Calculated properties

At the DFT (r2SCAN) level, Au5Sn alloyed with Zn at 1 of 4 Sn positions shows a volume change relative to the constituent elements of -3.24 %, a ΔH_f of -0.0380 eV/atom and a decomposition energy (compound minus competing phases) of 0.035 eV/atom.